With r2SCAN+rVV10, we obtain for NbNCl2 (C2/m) a unit-cell volume (16 atoms) of 335.7 Å³.
With vdW-DF-cx, we obtain for Ru2CuAl6 (C2/m) a unit-cell volume of 252.2 Å³ and a number of atoms in the cell of 18.
Calculations on Ba3Mn4Bi8 (P-1) with DFT-PBE yield a unit-cell volume of 475.9 Å³ and a number of formula units Z of 1.
Calculations on TiTa3Ru4 (Pmmm) with DFT-r2SCAN yield a unit-cell volume of 123.4 Å³ and a number of atoms in the cell of 8.
Calculations on La2Ag4MgCd (P4/mmm) with DFT-PBEsol yield a unit-cell volume of 180.4 Å³ and a number of atoms in the cell of 8.
Calculations on zinc-blende tin monocarbide (F-43m) with DFT-r2SCAN yield a unit-cell volume of 127.9 Å³ and a number of formula units Z of 4.
Calculations on HfZrNbVN4 (P1) with MACE-MPA-0 (machine-learned potential) yield a unit-cell volume (Z = 2) of 177.8 Å³.
With PET-OMAD-S (machine-learned potential), we obtain for CuPt-ordered GaAlAs2 a unit-cell volume (hexagonal axes) of 274.0 Å³, a number of atoms in the cell of 12 and a volume per atom of 22.83 Å³.
With DFT-PBEsol, we obtain for Li2Hf3ZrN6 (Cm) (remark: doubtful: it relaxed to a cell whose proportions differ from the given one's by over 8%) a unit-cell volume of 275.0 Å³ and a number of formula units Z of 2.
With DFT-PBEsol, we obtain for Cs2PdHgBr6 (I4/mmm) a unit-cell volume of 658.1 Å³, a number of formula units Z of 2 and a volume per atom of 32.90 Å³.
With DFT-r2SCAN, we obtain for Ba3H5Cl (Cmcm) a unit-cell volume of 755.3 Å³, a number of atoms in the cell of 36 and a volume per atom of 20.98 Å³.
With r2SCAN+rVV10, we obtain for AgCuIn2Sn2S8 (C222_1) a unit-cell volume (Z = 4) of 1201 Å³.
Calculations on Cu10Te4S13 (I-42m) with DFT-r2SCAN yield a unit-cell volume (Z = 2) of 1086 Å³.
With DFT-HSE06, we obtain for Pb2Ge7Si3 (P3m1) a unit-cell volume of 296.7 Å³ and a number of formula units Z of 1.
With DFT (LDA), we obtain for Hf2AlSi2 (Immm) a unit-cell volume (Z = 2) of 160.0 Å³.
Calculations on Sr2SnGeO6 (I4/m) with DFT-HSE06 yield a unit-cell volume of 240.8 Å³ and a number of formula units Z of 2.
Calculations on Ga2AlPAs2 (I-4m2) with PBE+D4 yield a unit-cell volume (Z = 2) of 263.2 Å³.
Calculations on Al4GaN5 (R3m) with PET-MAD-S 1.6 (machine-learned potential) yield a unit-cell volume (hexagonal axes) of 318.9 Å³ and a number of formula units Z of 3.
With HISS+SOC, we obtain for Sc3SeS2 (Immm) a unit-cell volume (12 atoms) of 219.1 Å³ and a volume per atom of 18.26 Å³.
Calculations on BaAu3GaS4 (Pc) with DFT-r2SCAN yield a unit-cell volume (Z = 2) of 457.6 Å³.
With DFT-PBEsol, we obtain for barium monosulfide (BaS) (P6_3/mmc) a unit-cell volume (Z = 2) of 125.5 Å³.
With DFT-PBEsol, we obtain for silicon(IV) oxide (SiO2) (C2/m) a unit-cell volume (24 atoms) of 218.3 Å³.
Calculations on ScAlN2 (P3m1) with DFT-PBE yield a unit-cell volume of 150.5 Å³ and a number of formula units Z of 3.
With rev-vdW-DF2, we obtain for Re2SSeTe2 (P3m1) a unit-cell volume of 129.1 Å³ and a number of formula units Z of 1.